r2SCAN with spin–orbit coupling gives electrons in SnBS3 in P21/c a highest power factor normalised by the relaxation time at room temperature of 11 ×10¹⁰ W/(m K² s), a highest power factor normalised by the relaxation time at 600 K of 28 ×10¹⁰ W/(m K² s) and a highest power factor normalised by the relaxation time at 900 K of 39 ×10¹⁰ W/(m K² s).
HSE06 with spin–orbit coupling predicts that holes in Pb₂TiO₄ in Pnma has a highest power factor normalised by the relaxation time at room temperature of 10 ×10¹⁰ W/(m K² s), a highest power factor normalised by the relaxation time at 600 K of 21 ×10¹⁰ W/(m K² s) and a highest power factor normalised by the relaxation time at 900 K of 32 ×10¹⁰ W/(m K² s).
r2SCAN with spin–orbit coupling predicts that holes in beta-mercury sulfide (remark: The undoped crystal's own electrons and holes change the coefficient by 10 μV/K or more up to 10¹⁹ per cm³ at 300 K, up to 10²⁰ at 600 K and up to 10²⁰ at 900 K, and the second set's often at heavier doping and lower temperature too. Those values, of which some even have their sign reversed, hang on the gap, and on giving electrons and holes the same relaxation time. r2SCAN usually makes a gap too narrow. HSE06 gives these bands a gap of 0.37 eV) has a highest power factor normalised by the relaxation time at room temperature of 12 ×10¹⁰ W/(m K² s), a highest power factor normalised by the relaxation time at 600 K of 34 ×10¹⁰ W/(m K² s) and a highest power factor normalised by the relaxation time at 900 K of 63 ×10¹⁰ W/(m K² s).
r2SCAN with spin–orbit coupling predicts that electron carriers in Ag₃VSeS₃ in R3m (remark: The undoped crystal's own electrons and holes change the coefficient by 10 μV/K or more up to 10¹⁸ per cm³ at 600 K and up to 10²⁰ at 900 K, and the second set's often at heavier doping and lower temperature too. Those values, of which some even have their sign reversed, hang on the gap, and on giving electrons and holes the same relaxation time. r2SCAN usually makes a gap too narrow. HSE06 gives these bands a gap of 1.67 eV; The electrons are so heavy that they may hop rather than move in bands, which the calculation assumes) has a highest power factor normalised by the relaxation time at room temperature of 26 ×10¹⁰ W/(m K² s), a highest power factor normalised by the relaxation time at 600 K of 28 ×10¹⁰ W/(m K² s) and a highest power factor normalised by the relaxation time at 900 K of 25 ×10¹⁰ W/(m K² s).
HSE06 with spin–orbit coupling gives electron carriers in cesium hexafluoroaurate (CsAuF₆) in R3̄ (remark: The electrons are so heavy that they may hop rather than move in bands, which the calculation assumes) a highest power factor normalised by the relaxation time at room temperature of 13 ×10¹⁰ W/(m K² s), a highest power factor normalised by the relaxation time at 600 K of 9.5 ×10¹⁰ W/(m K² s) and a highest power factor normalised by the relaxation time at 900 K of 6.8 ×10¹⁰ W/(m K² s).
r2SCAN with spin–orbit coupling gives holes in BaZr₂F₁₀ in C2/c (remark: The holes are so heavy that they may hop rather than move in bands, which the calculation assumes) a highest power factor normalised by the relaxation time at 600 K of 3.3 ×10¹⁰ W/(m K² s) and a highest power factor normalised by the relaxation time at 900 K of 3.5 ×10¹⁰ W/(m K² s).
r2SCAN with spin–orbit coupling predicts that electron carriers in ScAlF₆ in Fm3̄m (remark: The electrons are so heavy that they may hop rather than move in bands, which the calculation assumes) has a highest power factor normalised by the relaxation time at room temperature of 15 ×10¹⁰ W/(m K² s), a highest power factor normalised by the relaxation time at 600 K of 12 ×10¹⁰ W/(m K² s) and a highest power factor normalised by the relaxation time at 900 K of 9.2 ×10¹⁰ W/(m K² s).
r2SCAN with spin–orbit coupling predicts that electron carriers in In₂Te₂Se in I4₁md has a highest power factor normalised by the relaxation time at room temperature of 12 ×10¹⁰ W/(m K² s), a highest power factor normalised by the relaxation time at 600 K of 27 ×10¹⁰ W/(m K² s) and a highest power factor normalised by the relaxation time at 900 K of 36 ×10¹⁰ W/(m K² s).
r2SCAN with spin–orbit coupling gives electron carriers in lead zirconate (PbZrO₃) in Pnma a highest power factor normalised by the relaxation time at room temperature of 5.7 ×10¹⁰ W/(m K² s), a highest power factor normalised by the relaxation time at 600 K of 19 ×10¹⁰ W/(m K² s) and a highest power factor normalised by the relaxation time at 900 K of 34 ×10¹⁰ W/(m K² s).
r2SCAN with spin–orbit coupling predicts that electron carriers in NaClO₄·2H₂O in P1̄ has a highest power factor normalised by the relaxation time at room temperature of 3.2 ×10¹⁰ W/(m K² s), a highest power factor normalised by the relaxation time at 600 K of 8.8 ×10¹⁰ W/(m K² s) and a highest power factor normalised by the relaxation time at 900 K of 16 ×10¹⁰ W/(m K² s).
r2SCAN with spin–orbit coupling predicts that electrons in LiInRh4O8 in F-43m (remark: The undoped crystal's own electrons and holes change the coefficient by 10 μV/K or more up to 10¹⁸ per cm³ at 900 K, and the second set's often at heavier doping and lower temperature too. Those values hang on the gap, and on giving electrons and holes the same relaxation time. r2SCAN usually makes a gap too narrow. HSE06 gives these bands a gap of 2.36 eV) has a highest power factor normalised by the relaxation time at room temperature of 8.9 ×10¹⁰ W/(m K² s), a highest power factor normalised by the relaxation time at 600 K of 24 ×10¹⁰ W/(m K² s) and a highest power factor normalised by the relaxation time at 900 K of 40 ×10¹⁰ W/(m K² s).
HSE06 with spin–orbit coupling gives electron carriers in BaSr₃Bi₂O in I4mm a highest power factor normalised by the relaxation time at room temperature of 2.5 ×10¹⁰ W/(m K² s), a highest power factor normalised by the relaxation time at 600 K of 6.4 ×10¹⁰ W/(m K² s) and a highest power factor normalised by the relaxation time at 900 K of 12 ×10¹⁰ W/(m K² s).
HSE06 with spin–orbit coupling predicts that holes in TlMo₃Te₃ in P6₃/m has a highest power factor normalised by the relaxation time at room temperature of 4.5 ×10¹⁰ W/(m K² s), a highest power factor normalised by the relaxation time at 600 K of 0.43 ×10¹⁰ W/(m K² s) and a highest power factor normalised by the relaxation time at 900 K of 0.0053 ×10¹⁰ W/(m K² s).
r2SCAN with spin–orbit coupling predicts that electron carriers in YInS₃ in P2₁/m has a highest power factor normalised by the relaxation time at room temperature of 4.9 ×10¹⁰ W/(m K² s), a highest power factor normalised by the relaxation time at 600 K of 13 ×10¹⁰ W/(m K² s) and a highest power factor normalised by the relaxation time at 900 K of 23 ×10¹⁰ W/(m K² s).
HSE06 with spin–orbit coupling gives holes in AgPb₂Br₅ in C2/c a highest power factor normalised by the relaxation time at room temperature of 7.0 ×10¹⁰ W/(m K² s), a highest power factor normalised by the relaxation time at 600 K of 13 ×10¹⁰ W/(m K² s) and a highest power factor normalised by the relaxation time at 900 K of 18 ×10¹⁰ W/(m K² s).
r2SCAN with spin–orbit coupling predicts that holes in ZrGeTe₃Se in Cmc2₁ (remark: The undoped crystal's own electrons and holes change the coefficient by 10 μV/K or more up to 10¹⁸ per cm³ at 600 K and up to 10¹⁹ at 900 K, and the second set's often at heavier doping and lower temperature too. Those values hang on the gap, and on giving electrons and holes the same relaxation time. r2SCAN usually makes a gap too narrow. HSE06 gives these bands a gap of 0.84 eV) has a highest power factor normalised by the relaxation time at room temperature of 3.1 ×10¹⁰ W/(m K² s), a highest power factor normalised by the relaxation time at 600 K of 10 ×10¹⁰ W/(m K² s) and a highest power factor normalised by the relaxation time at 900 K of 18 ×10¹⁰ W/(m K² s).
r2SCAN with spin–orbit coupling predicts that electron carriers in chalcopyrite BeSnAs₂ in I4̄2d (remark: The undoped crystal's own electrons and holes change the coefficient by 10 μV/K or more up to 10¹⁸ per cm³ at 900 K, and the second set's often at heavier doping and lower temperature too. Those values hang on the gap, and on giving electrons and holes the same relaxation time. r2SCAN usually makes a gap too narrow. HSE06 gives these bands a gap of 1.22 eV) has a (PF/τ)_max (300 K, abs(S) ≥ 100 μV/K) of 6.7 ×10¹⁰ W/(m K² s) and a (PF/τ)_max (600 K, abs(S) ≥ 100 μV/K) of 51 ×10¹⁰ W/(m K² s).
HSE06 with spin–orbit coupling gives holes in CuAu-type copper indium sulfide a highest power factor normalised by the relaxation time at room temperature of 16 ×10¹⁰ W/(m K² s), a highest power factor normalised by the relaxation time at 600 K of 43 ×10¹⁰ W/(m K² s) and a highest power factor normalised by the relaxation time at 900 K of 75 ×10¹⁰ W/(m K² s).
HSE06 with spin–orbit coupling predicts that electrons in Ba2Pb in Pnma has a (PF/τ)_max (300 K, abs(S) ≥ 100 μV/K) of 2.8 ×10¹⁰ W/(m K² s) and a (PF/τ)_max (600 K, abs(S) ≥ 100 μV/K) of 11 ×10¹⁰ W/(m K² s).
r2SCAN with spin–orbit coupling gives electron carriers in Hg₂CdO₂(SO₄) in P1̄ a highest power factor normalised by the relaxation time at room temperature of 3.1 ×10¹⁰ W/(m K² s), a highest power factor normalised by the relaxation time at 600 K of 8.5 ×10¹⁰ W/(m K² s) and a highest power factor normalised by the relaxation time at 900 K of 15 ×10¹⁰ W/(m K² s).
HSE06 with spin–orbit coupling predicts that holes in SrAu2O4 in I41/a has a highest power factor normalised by the relaxation time at room temperature of 12 ×10¹⁰ W/(m K² s), a highest power factor normalised by the relaxation time at 600 K of 20 ×10¹⁰ W/(m K² s) and a highest power factor normalised by the relaxation time at 900 K of 24 ×10¹⁰ W/(m K² s).
r2SCAN with spin–orbit coupling gives holes in PrAuGe in P6₃mc (remark: The undoped crystal's own electrons and holes change the coefficient by 10 μV/K or more up to 10²¹ per cm³ at 300 K, up to 10²¹ at 600 K and up to 10²¹ at 900 K, and the second set's often at heavier doping and lower temperature too. Those values, of which some even have their sign reversed, hang on the overlap, and on giving electrons and holes the same relaxation time. r2SCAN can close a real gap. In the DFT code and without spin-orbit coupling, HSE06 gives these bands no gap) a highest power factor normalised by the relaxation time at 600 K of 0.019 ×10¹⁰ W/(m K² s) and a highest power factor normalised by the relaxation time at 900 K of 0.030 ×10¹⁰ W/(m K² s).
HSE06 predicts that holes in NdPdAs in P6₃/mmc has a highest power factor normalised by the relaxation time at room temperature of 1.5 ×10¹⁰ W/(m K² s), a highest power factor normalised by the relaxation time at 600 K of 4.5 ×10¹⁰ W/(m K² s) and a highest power factor normalised by the relaxation time at 900 K of 7.3 ×10¹⁰ W/(m K² s).
r2SCAN with spin–orbit coupling predicts that electrons in Ba2Zn7F18 in P-1 has a highest power factor normalised by the relaxation time at room temperature of 2.9 ×10¹⁰ W/(m K² s), a highest power factor normalised by the relaxation time at 600 K of 8.1 ×10¹⁰ W/(m K² s) and a highest power factor normalised by the relaxation time at 900 K of 15 ×10¹⁰ W/(m K² s).
HSE06 with spin–orbit coupling gives electron carriers in lead fluoroiodide (PbIF) in P4/nmm a (PF/τ)_max (300 K, abs(S) ≥ 100 μV/K) of 2.8 ×10¹⁰ W/(m K² s), a (PF/τ)_max (600 K, abs(S) ≥ 100 μV/K) of 8.3 ×10¹⁰ W/(m K² s) and a (PF/τ)_max (900 K, abs(S) ≥ 100 μV/K) of 38 ×10¹⁰ W/(m K² s).
r2SCAN with spin–orbit coupling gives holes in orthorhombic bismuth titanate in Aea2 (remark: The holes are so heavy that they may hop rather than move in bands, which the calculation assumes) a highest power factor normalised by the relaxation time at room temperature of 13 ×10¹⁰ W/(m K² s), a highest power factor normalised by the relaxation time at 600 K of 16 ×10¹⁰ W/(m K² s) and a highest power factor normalised by the relaxation time at 900 K of 17 ×10¹⁰ W/(m K² s).
r2SCAN with spin–orbit coupling predicts that holes in CdZn3Se4 in Amm2 has a highest power factor normalised by the relaxation time at room temperature of 6.8 ×10¹⁰ W/(m K² s), a highest power factor normalised by the relaxation time at 600 K of 22 ×10¹⁰ W/(m K² s) and a highest power factor normalised by the relaxation time at 900 K of 43 ×10¹⁰ W/(m K² s).
r2SCAN with spin–orbit coupling gives electron carriers in Sr₂Al₂GeO₇ in P2₁ a highest power factor normalised by the relaxation time at room temperature of 2.8 ×10¹⁰ W/(m K² s), a highest power factor normalised by the relaxation time at 600 K of 7.6 ×10¹⁰ W/(m K² s) and a highest power factor normalised by the relaxation time at 900 K of 14 ×10¹⁰ W/(m K² s).
r2SCAN with spin–orbit coupling gives electrons in cubic K2PtBr6 in Fm-3m (remark: The undoped crystal's own electrons and holes change the coefficient by 10 μV/K or more up to 10¹⁸ per cm³ at 900 K, and the second set's often at heavier doping and lower temperature too. Those values hang on the gap, and on giving electrons and holes the same relaxation time. r2SCAN usually makes a gap too narrow. HSE06 gives these bands a gap of 1.94 eV) a highest power factor normalised by the relaxation time at room temperature of 8.1 ×10¹⁰ W/(m K² s), a highest power factor normalised by the relaxation time at 600 K of 21 ×10¹⁰ W/(m K² s) and a highest power factor normalised by the relaxation time at 900 K of 33 ×10¹⁰ W/(m K² s).
r2SCAN with spin–orbit coupling predicts that electrons in La2SnS5 in Pbam (remark: The undoped crystal's own electrons and holes change the coefficient by 10 μV/K or more up to 10¹⁹ per cm³ at 600 K and up to 10¹⁹ at 900 K, and the second set's often at heavier doping and lower temperature too. Those values hang on the gap, and on giving electrons and holes the same relaxation time. r2SCAN usually makes a gap too narrow. HSE06 gives these bands a gap of 0.60 eV) has a highest power factor normalised by the relaxation time at room temperature of 1.6 ×10¹⁰ W/(m K² s), a highest power factor normalised by the relaxation time at 600 K of 4.9 ×10¹⁰ W/(m K² s) and a highest power factor normalised by the relaxation time at 900 K of 11 ×10¹⁰ W/(m K² s).
r2SCAN with spin–orbit coupling gives holes in BaZnOS in Cmcm a highest power factor normalised by the relaxation time at room temperature of 4.9 ×10¹⁰ W/(m K² s), a highest power factor normalised by the relaxation time at 600 K of 13 ×10¹⁰ W/(m K² s) and a highest power factor normalised by the relaxation time at 900 K of 26 ×10¹⁰ W/(m K² s).
HSE06 with spin–orbit coupling predicts that holes in Cs₃TiF₇ in P4/mbm has a highest power factor normalised by the relaxation time at room temperature of 32 ×10¹⁰ W/(m K² s), a highest power factor normalised by the relaxation time at 600 K of 41 ×10¹⁰ W/(m K² s) and a highest power factor normalised by the relaxation time at 900 K of 42 ×10¹⁰ W/(m K² s).